Calculated properties

| compound | symmetry | functional | remark | result |
|---|---|---|---|---|
| Zn2AuCaP2 | P6_3/mmc | r2SCAN+rVV10 | - | unit-cell volume 228.2 Å³; number of atoms in the cell 12; volume per atom 19.02 Å³ |
| RhGe | P63/mmc | DFT-PBE | - | unit-cell volume (4 atoms) 64.88 Å³ |
| red ZnP2 | - | r2SCAN+rVV10 | - | unit-cell volume 466.6 Å³; number of formula units Z 8; volume per atom 19.44 Å³ |
| SnCa2Te3 | Immm | DFT (LDA) | - | unit-cell volume (Z = 2) 364.2 Å³ |
| CoSc2P | P2_1/m | DFT (r2SCAN) | - | unit-cell volume 131.6 Å³; number of formula units Z 2; volume per atom 16.45 Å³ |
| SnRa2O4 | I4/mmm | DFT (r2SCAN) | - | unit-cell volume (14 atoms) 244.2 Å³ |
| HfAu3NaTe4 | P-43m | hybrid DFT (HSE06) | - | unit-cell volume (Z = 1) 281.1 Å³ |
| GaLiGe2Si5As2 | P31m | r2SCAN+rVV10 | - | unit-cell volume 701.2 Å³; number of atoms in the cell 33 |
| 4Hb-TaSe2 | P6_3/mmc | PBE+D3(BJ) | - | unit-cell volume (12 atoms) 250.7 Å³; volume per atom 20.89 Å³ |
| Ta4Na2O11 | R-3c | MS2 | - | unit-cell volume (hexagonal axes, Z = 6) 1220 Å³; volume per atom 11.96 Å³ |
| Co2NbSb | Fm-3m | DFT (r2SCAN) | - | unit-cell volume (16 atoms) 235.1 Å³ |
| inverse Heusler GaCoMn2 | F-43m | DFT-PBEsol | doubtful | unit-cell volume 181.7 Å³; number of atoms in the cell 16 |
| TaSi2 | Fddd | DFT-PBEsol | - | unit-cell volume (24 atoms) 344.7 Å³; volume per atom 14.36 Å³ |
| TlFrI2Br2 | C2/c | r2SCAN+rVV10 | - | unit-cell volume (Z = 4) 1099 Å³; volume per atom 45.78 Å³ |
| H3O5LiS | P1 | DFT (r2SCAN) | - | unit-cell volume (10 atoms) 103.2 Å³ |
| BAlN2 | P-6m2 | DFT-PBE | - | unit-cell volume (4 atoms) 40.89 Å³ |
| HfTi2N2 | R-3m | DFT (r2SCAN) | - | unit-cell volume (hexagonal axes) 181.8 Å³; number of formula units Z 3 |
| InAg3 | Pmmm | DFT (r2SCAN) | - | unit-cell volume (4 atoms) 74.08 Å³; volume per atom 18.52 Å³ |
| TiHf2N3 | I4/mmm | DFT (r2SCAN) | - | unit-cell volume 132.4 Å³; number of formula units Z 2 |
| TiNbCAs | R3m | DFT-PBE | - | unit-cell volume (hexagonal axes, 12 atoms) 169.0 Å³ |
| PtCaP6 | C2/m | PET-OMat-S (machine-learned potential) | - | unit-cell volume 342.1 Å³; number of atoms in the cell 16 |
| In3AlO4Cl4 | Fmm2 | r2SCAN+D3(BJ) | - | unit-cell volume 880.1 Å³; number of formula units Z 4; volume per atom 18.33 Å³ |
| SnFeBa2O6 | P4/mmm | DFT-PBEsol | - | unit-cell volume (Z = 1) 131.2 Å³ |
| BiLaSr4Se4 | I4/m | DFT (r2SCAN) | - | unit-cell volume (Z = 2) 647.4 Å³ |
| MgHfIrAl | F-43m | hybrid DFT (HSE06) | - | unit-cell volume (Z = 4) 265.4 Å³; volume per atom 16.59 Å³ |
| Pb3Sn2S3Se2 | R-3m | TM | - | unit-cell volume (hexagonal axes, Z = 3) 789.4 Å³; volume per atom 26.31 Å³ |
| NiZnSi2O6 | C2/c | r2SCAN+U | - | unit-cell volume (40 atoms) 407.2 Å³ |
| AlScLu2O6 | R3 | BLYP | - | unit-cell volume (hexagonal axes, 30 atoms) 372.9 Å³ |
| Cu4Si | I4/m | DFT (r2SCAN) | - | unit-cell volume 115.3 Å³; number of formula units Z 2; volume per atom 11.53 Å³ |
| HfSnGe4Si2O16 | C2/m | DFT-PBEsol | - | unit-cell volume (Z = 2) 466.1 Å³ |
| Gd2GeBr2 | P-3m1 | r2SCAN+rVV10 | - | unit-cell volume 147.6 Å³; number of atoms in the cell 5 |
| LiCuNiTi | P4mm | DFT-PBE | - | unit-cell volume 54.43 Å³; number of atoms in the cell 4; volume per atom 13.61 Å³ |